Computed values

* Sr2NiB10 (Pbam): r2SCAN cell volume per atom 10.5 A^3/atom